First-principles data

We ran r²SCAN with HSE06 band edges on the Zn self-interstitial (Zn$_\text{i}$) in ordered inverse spinel zinc orthotitanate (remark: further charges may be stable) and found that its FWHM at 300 K of the luminescence from hole capture by a centre of charge +1 is 0.58 eV.

When Cr on Li's site in LiCaYBr6 (space group P-31c) is calculated with r²SCAN+rVV10 with HSE06 band edges, the FWHM at 300 K of the luminescence from hole capture by a centre of charge 0 is 0.48 eV.

When a P substitutional on Si (P$_\text{Si}$) in olivine-type Mg$_{2}$SiS$_{4}$ (space group Pnma, #62) is calculated with r²SCAN with HSE06 band edges, the FWHM at 300 K of the luminescence from hole capture by a centre of charge -1 is 0.58 eV.

When an Al substitutional on Ti (Al$_\text{Ti}$) in orthorhombic indium titanate (In$_{2}$TiO$_{5}$) (space group Pnma, #62) is calculated with r²SCAN with HSE06 band edges (remark: further charges may be stable), the emission FWHM at 300 K for electron capture in charge state 0 is 0.65 eV.

When a vacancy on the Se sublattice (V$_\text{Se}$) in rhombohedral CdAl$_{4}$As$_{4}$Se (space group R3m, #160) is calculated with r²SCAN with HSE06 band edges (remark: further charges may be stable), the FWHM at 300 K of the luminescence from hole capture by a centre of charge -1 is 0.33 eV.

We ran r²SCAN+rVV10 with HSE06 band edges on Ge on Pd's site in PdGeSeS2 (space group C2/m) (remark: further charges may be stable) and found that its emission FWHM at 300 K for electron capture in charge state +1 is 0.21 eV.

When Zn on the Er site (Zn$_\text{Er}$) in orthorhombic CsErZnSe$_{3}$ (space group Cmcm, #63) is calculated with r²SCAN+rVV10 with HSE06 band edges, the emission FWHM at 300 K for electron capture in charge state 0 is 0.47 eV.

When a vacancy on the O sublattice (V$_\text{O}$) in hexagonal BaGeTeO$_{6}$ (space group P-6c2, #188) is calculated with r²SCAN with HSE06 band edges (remark: further charges may be stable), the emission FWHM at 300 K for electron capture in charge state +1 is 0.73 eV.